{"compound": "CoIr₂La₆Rh", "space_group": "R3", "method": "r2SCAN", "colour CIELAB (L*)": 75, "colour CIELAB (a*)": -1, "colour CIELAB (b*)": -1, "colour CIELAB (C*)": 1}
{"compound": "GaPd₃Sr₃", "space_group": "C2/m", "method": "r2SCAN", "remark": "metallic, and in good metals electrons carry most of the heat", "bulk over shear modulus": 2.19, "longitudinal sound speed [km/s]": 3.44, "transverse sound speed [km/s]": 1.83, "mean sound speed [km/s]": 2.05, "Debye temperature [K]": 207, "minimum lattice thermal conductivity [W/(m K)]": 0.46}
{"compound": "RuSiO6", "space_group": "P-1", "method": "r2SCAN+rVV10", "density [g/cm³]": 3.27, "energy above competing phases [meV/atom]": 104, "cohesive energy [eV/atom]": 5.10}
{"compound": "CaO₄W", "space_group": "P2/c", "system": "(010) slab, terminated by 2 O, with Ca beneath, from the bulk band edges", "method": "r2SCAN", "surface ionization energy [eV]": 7.49}
{"compound": "CsAuBi2", "space_group": "P2/m", "method": "HSE06", "computed band gap [eV]": 0.00}
{"compound": "At₆LuY", "space_group": "Amm2", "method": "r2SCAN+rVV10", "computed band gap [eV]": 1.97}
{"compound": "AgZnAlTe3", "space_group": "P1", "method": "LDA", "volume [Å³ per atom]": 28.7}
{"compound": "Ir₄MnSi₃Zr₂", "space_group": "P4̄m2", "method": "r2SCAN", "states at Fermi level with spin-orbit coupling [per eV per atom]": 0.40, "cohesive energy with spin-orbit coupling [eV/atom]": 6.30}
{"compound": "O₆PtSr₂Ti", "space_group": "I4/m", "system": "n-type conduction", "method": "r2SCAN+SOC", "remark": "The undoped crystal's own electrons and holes change the coefficient by 10 μV/K or more up to 10¹⁸ per cm³ at 900 K, and the second set's often at heavier doping and lower temperature too. Those values hang on the gap, and on giving electrons and holes the same relaxation time. r2SCAN usually makes a gap too narrow. HSE06 gives these bands a gap of 2.48 eV", "Seebeck coefficient at 600 K (doping 1e+18 per cm³) [μV/K]": -642, "Seebeck coefficient at 600 K (doping 1e+19 per cm³) [μV/K]": -445, "Seebeck coefficient at 600 K (doping 1e+20 per cm³) [μV/K]": -254, "Seebeck coefficient at 600 K (doping 1e+21 per cm³) [μV/K]": -100}
{"compound": "O₉P₃Sn", "space_group": "P6̄c2", "method": "r2SCAN", "net magnetic moment [μB per atom]": 0.00}
{"compound": "IrMo", "space_group": "P4/mmm", "system": "at the lattice parameters of VIr", "method": "HSEsol", "lowest optical phonon at the zone centre (negative if imaginary) [cm⁻¹]": 183.0}
{"compound": "Ti5O2", "space_group": "C2/m", "method": "r2SCAN", "formation energy [eV per atom]": -1.70}